{"compound": "NaAlI4", "space_group": "I-4", "method": "r²SCAN+rVV10", "static relative permittivity": 5}